Task: estimate the r2SCAN meta-GGA result for tetragonal AcCuSn in P4$_2$mc.
Answer: cell volume V 328.3 Å³, number of formula units Z 4 and volume per atom 27.36 Å³

Q: What does HSE06 hybrid DFT give for Pd2Pt2Al in C2/m?
A: The unit cell volume is 147.2 Å³ and the number of formula units Z is 2.

Q: What does r2SCAN meta-GGA give for PbGa2Al3TaO11 in P63mc?
A: The conventional cell volume (36 atoms) is 379.8 Å³.

Task: estimate the r2SCAN meta-GGA result for hexagonal Mg$_3$Pt$_2$Sn$_2$ in P6$_3$/mmc.
Answer: unit cell volume 280.8 Å³, number of formula units Z 2 and volume per atom 20.06 Å³

Q: What does rev-vdW-DF2 give for orthorhombic selenium monobromide (SeBr) in Aea2 (remark: doubtful)?
A: The unit cell volume (16 atoms) is 456.9 Å³.

Task: estimate the PET-MAD-S 1.6 (machine-learned potential) result for tetragonal Ag$_3$Ga$_4$PdSr$_2$ in P$\bar{4}$m2.
Answer: volume of the conventional unit cell (Z = 1) 214.1 Å³

Q: What does r2SCAN meta-GGA give for monoclinic C$_4$Hf$_9$N$_6$ in C2/c?
A: The volume of the unit cell is 949.2 Å³ and the number of atoms in the cell is 76.

Q: What does r2SCAN+D4 give for cubic praseodymium hexaboride (PrB$_6$) in Pm$\bar{3}$m?
A: The cell volume V (Z = 1) is 70.42 Å³.

Task: estimate the rVV10 result for monoclinic BrCd$_2$I$_{11}$Pb$_4$ in Pm.
Answer: cell volume 718.4 Å³, number of atoms in the cell 18 and volume per atom 39.91 Å³

Q: What does GGA-PBEsol give for CoNiAs in F-43m?
A: The unit-cell volume (12 atoms) is 153.4 Å³ and the volume per atom is 12.78 Å³.

Task: estimate the HSE06 hybrid DFT result for orthorhombic As$_3$Ga$_3$InN in Amm2.
Answer: volume of the unit cell 336.4 Å³ and number of formula units Z 2

Task: estimate the MS2 result for α-iron tetraphosphide in P2$_1$/c.
Answer: unit cell volume (Z = 6) 431.7 Å³